Calculated properties

Ti3Au2Ga [P4/mmm] by r2SCAN meta-GGA -> maximum ρλ over the transport axes 26.2 ×10⁻¹⁶ Ω m², spin polarisation of the current 2 %
MoPd5Au4 [P4/mmm] by r2SCAN meta-GGA -> maximum ρλ over the transport axes 22.2 ×10⁻¹⁶ Ω m²
NdCuAl [P-62m] by r2SCAN meta-GGA -> maximum ρλ over the transport axes 29.2 ×10⁻¹⁶ Ω m²
Ta2NiAl3 [R-3m] by r2SCAN meta-GGA -> maximum ρλ over the transport axes 16.6 ×10⁻¹⁶ Ω m²
FeAlAm3S7 [P63] by r2SCAN meta-GGA -> maximum ρλ over the transport axes 120 ×10⁻¹⁶ Ω m², spin polarisation of the current 100 %
CaPd2As2 [I4/mmm] by r2SCAN meta-GGA -> maximum ρλ over the transport axes 17.4 ×10⁻¹⁶ Ω m²
La2RhPd4Sb3 [P-4m2] by r2SCAN meta-GGA -> maximum ρλ over the transport axes 40.5 ×10⁻¹⁶ Ω m²
EuAu2GaAl [P4/nmm] by r2SCAN meta-GGA -> maximum ρλ over the transport axes 30.4 ×10⁻¹⁶ Ω m²